Calculated properties

Hf2ZrPt3Ni3Zn3 (space group Imm2, no. 44) was studied in LDA (remark: doubtful: it includes the strain energy of another functional's geometry), where its ΔH_mix relative to HfPtNiZn (F-43m) and ZrPtNiZn (F-43m) equals -0.328 meV per atom.